[r²SCAN+rVV10] La4SnPSe2 [P2/m, #10]: bulk modulus = 66 GPa
[HSE06] PaSn2Br8 [C2/m]: calculated band gap = 2.95 eV
[r2SCAN] Zr6RuSb2 [P-62m, #189]: mean Bader charge (Zr) = 1.04 e, mean Bader charge (Ru) = -2.53 e, mean Bader charge (Sb) = -1.85 e
[r2SCAN] CaRhIr2B2 [Cmmm]: volume = 13.2 Å³ per atom